DFT results

compound; symmetry; functional; remark; result
LaCuAlSi2; I-4m2, #119; r²SCAN; -; unit cell volume (10 atoms) 181.4 Å³
Ca2TaSnO6; P4/mmm, #123; DFT-LDA; -; "unit cell volume 126.6 Å³; number of formula units Z 1"
ZrSi2S6; C2/c, #15; r2SCAN+rVV10; -; unit cell volume (72 atoms) 1657 Å³
1T-titanium diselenide; -; DFT-LDA; -; "unit cell volume 59.52 Å³; number of atoms in the cell 3"
CoNiAs; P-62m, #189; GGA-PBEsol; -; "unit cell volume 105.2 Å³; number of atoms in the cell 9"
LaY2InN; P4/mmm, #123; PET-OMAD-S (machine-learned potential); -; unit cell volume (5 atoms) 116.5 Å³
MgHgSeTe; R3m; GGA-PBEsol; -; "unit cell volume (hexagonal axes) 739.2 Å³; number of formula units Z 6"
LiBa2TiO6; Fm-3m; r2SCAN+rVV10; doubtful; unit cell volume (Z = 4) 524.5 Å³
Hf3TiN4; Pm-3m, #221; GGA-PBE; -; "unit cell volume 90.65 Å³; number of atoms in the cell 8"
Sb2OS2; P21/m; r2SCAN+D4; -; "unit cell volume 212.7 Å³; number of atoms in the cell 10; volume per atom 21.27 Å³"
Li2ScZrPd2; P4mm, #99; r²SCAN; -; "unit cell volume 106.1 Å³; number of atoms in the cell 6"
ZrPd; P4/nmm, #129; MS-PBEl; -; unit cell volume (4 atoms) 74.55 Å³
Sn4SSe5Te2; P3m1, #156; PBE+D3(BJ); -; "unit cell volume 315.9 Å³; number of formula units Z 1"
Pd3Au2AgPb2; Amm2, #38; GGA-PBEsol; -; unit cell volume (Z = 2) 286.3 Å³
In4GaN5; Imm2; r²SCAN; -; "unit cell volume 293.6 Å³; number of atoms in the cell 20; volume per atom 14.68 Å³"
InGaAl2P4; P1; PET-OMat-S (machine-learned potential); -; "unit cell volume 354.4 Å³; number of formula units Z 2"